Simulation summary

| Formula | Symmetry | Method | Remark | Magnetic moment [μB per formula unit] |
|---|---|---|---|---|
| MgPd6Tl | I4mm | r2SCAN meta-GGA | - | 0.00 |
| B53MgY27 | P-6m2 | r2SCAN meta-GGA | - | 0.00 |
| BaCrCuS2Te | P2_1/m | HSE06 hybrid DFT | another spin order may be lower | 3.0 |
| BCoMo | Pnma | r2SCAN meta-GGA | - | 0.00 |